Computed values

NASICON-type silver zirconium phosphate by r2SCAN meta-GGA => V_zz at the Ag nucleus -3.57 ×10²¹ V/m², Ag quadrupolar asymmetry parameter η_Q 0.00, V_zz at the Zr nucleus -0.72 ×10²¹ V/m², Zr quadrupolar asymmetry parameter η_Q 0.03, magnitude of C_Q(Zr) 3.07 MHz, highest nuclear quadrupole resonance frequency of zirconium 0.920 MHz
AuGeSb (space group C2) by r2SCAN+rVV10 => calculated E_g^SOC 0.00 eV